1. SrGa4 in I4/mmm: r²SCAN shear modulus 32.1 GPa, Young's modulus 81.5 GPa, Poisson ratio 0.27, density 5.82 g/cm³, hydrostatic bulk modulus 58.3 GPa, universal anisotropy index 0.32
2. La9Al3O2 in P-3m1: r²SCAN shear modulus 30.8 GPa, Young's modulus 76.6 GPa, Poisson ratio 0.24, density 5.85 g/cm³, hydrostatic bulk modulus 49.6 GPa, universal anisotropy index 0.03
3. tetragonal AgZr2HfN in P4/mmm, no. 123: r²SCAN shear modulus 88.8 GPa, Young's modulus 225 GPa, Poisson ratio 0.26, density 9.12 g/cm³, hydrostatic bulk modulus 159 GPa, universal anisotropy index 0.18
4. Ca2La3Rh2 in C2/m: r²SCAN shear modulus 16.2 GPa, Young's modulus 41.7 GPa, Poisson ratio 0.29, density 5.47 g/cm³, hydrostatic bulk modulus 31.3 GPa, universal anisotropy index 0.39